crystal  symmetry  case  method  remark  result
Ca3LaTl4  #166  -  r²SCAN  -  formation energy relative to the convex hull 1 meV/atom; cohesive energy 2.85 eV per atom; N(EF) 0.63 per eV per atom; bare Sommerfeld coefficient 11.92 mJ/(mol K²); density 7.56 g cm⁻³; formation energy with SOC -0.595 eV per atom
CaN2  I4/mmm  -  r²SCAN  -  vibrational entropy S_vib at T = 50 K 2.7 J/(mol K); vibrational entropy S_vib at T = 100 K 14.4 J/(mol K); vibrational entropy S_vib at T = 200 K 42.9 J/(mol K); vibrational entropy S_vib at T = 298 K 65.4 J/(mol K); vibrational entropy S_vib at T = 600 K 110.1 J/(mol K); vibrational entropy S_vib at T = 1000 K 146.1 J/(mol K)
La3CuO6  #10  -  r²SCAN  -  vibrational entropy S_vib at T = 50 K 17 J/(mol K); vibrational entropy S_vib at T = 100 K 62 J/(mol K); vibrational entropy S_vib at T = 200 K 156 J/(mol K); vibrational entropy S_vib at T = 298 K 231 J/(mol K); vibrational entropy S_vib at T = 600 K 388 J/(mol K); vibrational entropy S_vib at T = 1000 K 511 J/(mol K)
Hf2SnV2S10  P-3m1  on the lattice of Hf2SnV2Se10  PBEsol+DMFT  -  γ 117.15 mJ/(mol K²)
LaCu4Zn8  #139  -  r²SCAN  -  formation energy relative to the convex hull 47 meV/atom; cohesive energy 2.61 eV per atom; N(EF) 0.43 per eV per atom; bare Sommerfeld coefficient 13.3 mJ/(mol K²); density 7.90 g cm⁻³
LaRu4Bi12  Im-3  -  r2SCAN+rVV10  -  formation energy relative to the convex hull 47 meV/atom; cohesive energy 3.73 eV per atom; N(EF) 0.55 per eV per atom; bare Sommerfeld coefficient 22.1 mJ/(mol K²); density 11.2 g cm⁻³; formation energy with SOC -0.062 eV per atom
Hf2TiInB  P4/mmm  -  r²SCAN  -  formation energy relative to the convex hull 33 meV/atom; cohesive energy 5.66 eV per atom; N(EF) 0.15 per eV per atom; bare Sommerfeld coefficient 1.75 mJ/(mol K²); density 9.63 g cm⁻³; formation energy with SOC -0.459 eV per atom
NbCo2Ga  #139  -  PBEsol+DMFT  -  γ 28.432 mJ/(mol K²)
CuAu3Al2  #74  -  r²SCAN  -  formation energy relative to the convex hull 57 meV/atom; cohesive energy 3.82 eV per atom; N(EF) 0.23 per eV per atom; bare Sommerfeld coefficient 3.24 mJ/(mol K²); density 12.7 g cm⁻³; formation energy with SOC -0.281 eV per atom
Ni3Sn with 5 of 18 Ni atoms replaced by Au  -  -  r²SCAN  it fails the test of stability  volume change vs. the unreacted elements -12.8 %; heat of formation (ΔH_form) -0.0776 eV/atom; energy relative to competing phases 0.088 eV/atom
BaSr15  #123  -  r²SCAN  -  cohesive energy 1.81 eV per atom; N(EF) 0.72 per eV per atom; bare Sommerfeld coefficient 27.0 mJ/(mol K²); density 2.60 g cm⁻³
ThCoGa  #189  -  r²SCAN  -  formation energy relative to the convex hull 25 meV/atom; cohesive energy 4.95 eV per atom; N(EF) 0.66 per eV per atom; bare Sommerfeld coefficient 4.68 mJ/(mol K²); density 10.77 g cm⁻³; formation energy with SOC -0.460 eV per atom